{"compound": "tetragonal AuCo2Nb2", "space_group": "P4/mbm", "method": "r2SCAN meta-GGA", "wavelength of the dip in reflectivity [nm]": 660, "R_min at the reflectivity dip [%]": 53}
{"compound": "cubic CCr3Ga", "space_group": "Pm-3m", "method": "r2SCAN meta-GGA", "wavelength of the dip in reflectivity [nm]": 500, "R_min at the reflectivity dip [%]": 46}
{"compound": "orthorhombic MgNi2P", "space_group": "Cmcm", "method": "r2SCAN meta-GGA", "wavelength of the dip in reflectivity [nm]": 410, "R_min at the reflectivity dip [%]": 36}
{"compound": "monoclinic P2Pa6STe3", "space_group": "C2/m", "method": "r²SCAN+rVV10", "wavelength of the dip in reflectivity [nm]": 520, "R_min at the reflectivity dip [%]": 29}
{"compound": "orthorhombic AlGa3Ru4", "space_group": "Pmmm", "method": "r2SCAN meta-GGA", "wavelength of the dip in reflectivity [nm]": 580, "R_min at the reflectivity dip [%]": 23}
{"compound": "tetragonal CdGe2Yb2", "space_group": "P4/mbm", "method": "r2SCAN meta-GGA", "wavelength of the dip in reflectivity [nm]": 520, "R_min at the reflectivity dip [%]": 39}
{"compound": "hexagonal Pt2Sn3", "space_group": "P63/mmc", "method": "r2SCAN meta-GGA", "wavelength of the dip in reflectivity [nm]": 580, "R_min at the reflectivity dip [%]": 57}
{"compound": "Y6PdAg5", "space_group": "Cmmm", "method": "r2SCAN meta-GGA", "wavelength of the dip in reflectivity [nm]": 390, "R_min at the reflectivity dip [%]": 26}
{"compound": "ErPd2In", "space_group": "Fm-3m", "method": "r2SCAN meta-GGA", "wavelength of the dip in reflectivity [nm]": 440, "R_min at the reflectivity dip [%]": 21}
{"compound": "hexagonal CdPdPr", "space_group": "P-62m", "method": "r2SCAN meta-GGA", "wavelength of the dip in reflectivity [nm]": 460, "R_min at the reflectivity dip [%]": 44}
{"compound": "orthorhombic BaMgPdZn2", "space_group": "Imm2", "method": "r2SCAN meta-GGA", "wavelength of the dip in reflectivity [nm]": 410, "R_min at the reflectivity dip [%]": 52}
{"compound": "Ni2CuAuN", "space_group": "P4/mmm", "method": "r2SCAN meta-GGA", "wavelength of the dip in reflectivity [nm]": 450, "R_min at the reflectivity dip [%]": 34}
{"compound": "trigonal AgCu2P2Y", "space_group": "P-3m1", "method": "r2SCAN meta-GGA", "wavelength of the dip in reflectivity [nm]": 460, "R_min at the reflectivity dip [%]": 39}
{"compound": "tetragonal MgPd4Sc5", "space_group": "P4/mmm", "method": "r2SCAN meta-GGA", "wavelength of the dip in reflectivity [nm]": 440, "R_min at the reflectivity dip [%]": 24}
{"compound": "orthorhombic Au3Bi2Sn", "space_group": "Cmcm", "method": "r²SCAN+rVV10", "wavelength of the dip in reflectivity [nm]": 420, "R_min at the reflectivity dip [%]": 60}
{"compound": "tetragonal CoRuSc6", "space_group": "I4/mmm", "method": "r2SCAN meta-GGA", "wavelength of the dip in reflectivity [nm]": 410, "R_min at the reflectivity dip [%]": 43}
{"compound": "TaV2Ga", "space_group": "P4/mmm", "method": "r2SCAN meta-GGA", "wavelength of the dip in reflectivity [nm]": 460, "R_min at the reflectivity dip [%]": 46}
{"compound": "La2Ni", "space_group": "P-62m", "method": "r2SCAN meta-GGA", "wavelength of the dip in reflectivity [nm]": 670, "R_min at the reflectivity dip [%]": 55}
{"compound": "Ti4AuGeC2", "space_group": "P-6m2", "method": "r2SCAN meta-GGA", "wavelength of the dip in reflectivity [nm]": 630, "R_min at the reflectivity dip [%]": 46}
{"compound": "CaRuGa", "space_group": "P4/nmm", "method": "r2SCAN meta-GGA", "wavelength of the dip in reflectivity [nm]": 460, "R_min at the reflectivity dip [%]": 41}
{"compound": "orthorhombic BaPbPdTl", "space_group": "Cmc21", "method": "r2SCAN meta-GGA", "wavelength of the dip in reflectivity [nm]": 610, "R_min at the reflectivity dip [%]": 48}
{"compound": "Zr5N6", "space_group": "C2/m", "method": "r2SCAN meta-GGA", "wavelength of the dip in reflectivity [nm]": 600, "R_min at the reflectivity dip [%]": 10}
{"compound": "orthorhombic LaMgPd", "space_group": "Pnma", "method": "r2SCAN meta-GGA", "wavelength of the dip in reflectivity [nm]": 400, "R_min at the reflectivity dip [%]": 41}
{"compound": "tetragonal Au2Ca5Ga", "space_group": "I4/mcm", "method": "r2SCAN meta-GGA", "wavelength of the dip in reflectivity [nm]": 570, "R_min at the reflectivity dip [%]": 62}
{"compound": "orthorhombic Ga3Ir2Sr3", "space_group": "Cmcm", "method": "r2SCAN meta-GGA", "wavelength of the dip in reflectivity [nm]": 650, "R_min at the reflectivity dip [%]": 47}
{"compound": "Y2AgZnAs2O2", "space_group": "P-4m2", "method": "r2SCAN meta-GGA", "wavelength of the dip in reflectivity [nm]": 620, "R_min at the reflectivity dip [%]": 11}
{"compound": "tetragonal MnPt6Ti", "space_group": "P4/mmm", "method": "r2SCAN meta-GGA", "wavelength of the dip in reflectivity [nm]": 420, "R_min at the reflectivity dip [%]": 61}
{"compound": "ScHf5Rh6", "space_group": "Cmmm", "method": "r2SCAN meta-GGA", "wavelength of the dip in reflectivity [nm]": 520, "R_min at the reflectivity dip [%]": 29}
{"compound": "hexagonal C2GaSbTi4", "space_group": "P-6m2", "method": "r2SCAN meta-GGA", "wavelength of the dip in reflectivity [nm]": 440, "R_min at the reflectivity dip [%]": 39}
{"compound": "hexagonal B4LaNb", "space_group": "P6/mmm", "method": "r2SCAN meta-GGA", "wavelength of the dip in reflectivity [nm]": 530, "R_min at the reflectivity dip [%]": 53}
{"compound": "tetragonal Fe6RhSi", "space_group": "P4/mmm", "method": "r2SCAN meta-GGA", "wavelength of the dip in reflectivity [nm]": 400, "R_min at the reflectivity dip [%]": 51}
{"compound": "cubic AuCu4Dy", "space_group": "F-43m", "method": "r2SCAN meta-GGA", "wavelength of the dip in reflectivity [nm]": 640, "R_min at the reflectivity dip [%]": 39}